First-principles data

With r2SCAN + spin-orbit coupling, we obtain for electrons in the conduction band of Sc3RbF10 in Pmma, No. 51 a thermopower at 600 K for a doping level of 1e+18 cm⁻³ of -775 uV/K, a thermopower at 600 K for a doping level of 1e+19 cm⁻³ of -576 uV/K, a thermopower at 600 K for a doping level of 1e+20 cm⁻³ of -380 uV/K and a thermopower at 600 K for a doping level of 1e+21 cm⁻³ of -192 uV/K.
With r2SCAN, we obtain for La2AcHg in P4/mmm a La–Hg nearest-neighbor distance of 3.37 angstrom and a La–Ac nearest-neighbor distance of 3.80 angstrom.
With PBEsol+SOC, we obtain for BaCu3O4 in Cmmm a DOS within ~0.2 eV of E_F of 0.337 states/eV per atom, a maximum spin magnetic moment on a single atom of 0.217 Bohr magnetons and a max. abs. orbital moment on a single atom of 0.040 Bohr magnetons.
Calculations on GaFeHf2 in P4/mmm, No. 123 with r2SCAN yield a reflectivity (450 nm) of 51 %, a reflectivity (550 nm) of 54 %, a reflectivity (633 nm) of 51 % and a reflectivity (650 nm) of 51 %.
With r2SCAN, we obtain for InTa7 in Cmmm, No. 65 a partial DOS of Ta 5d states at E_F per eV and Ta atom of 0.69, a partial DOS of In 5s states at E_F per eV and In atom of 0.021 and a partial DOS of In 5p states at E_F per eV and In atom of 0.20.
Calculations on interstitial Te in ZnBeTe2 in Pmn21 with r2SCAN+rVV10 with HSE06 band edges (remark: further charges may be stable) yield an E_ZPL (hole capture, initial charge -2) of 2.20 eV, a Franck–Condon shift for hole capture at charge -2 of 0.50 eV, an emission peak energy for radiative hole capture in charge state -2 of 1.70 eV and an emission FWHM at room temperature for hole capture in charge state -2 of 0.39 eV.
With r2SCAN, we obtain for Ho3Se4O12F in P63mc, No. 186 (remark: 4f levels left out) an energy above the ground-state hull of 0.0 meV/atom and a calculated density of 5.47 g/cm^3.
With r2SCAN+rVV10, we obtain for the InNaI4 (1 0 -3) surface in P21/c, No. 14 (terminated by Na0.5I (out of InNaI4), with Na0.5InI3 (out of InNaI4) and InNaI4 beneath, from the bulk band edges) a surface IP of 6.11 eV.